* BaCrS2 (P4/nmm): PBEsol unit cell volume (8 atoms) 183.6 Å³
* tetragonal CdAu2SiSe4 (I-42m): PBEsol unit cell volume (Z = 2) 396.4 Å³
* hexagonal Ti5ZrHf3 (P-62m): r²SCAN unit cell volume (9 atoms) 177.2 Å³, volume per atom 19.69 Å³
* monoclinic Sn2CdPbSe4 (P2/m): MACE-MPA-0 (machine-learned potential) unit cell volume (8 atoms) 218.5 Å³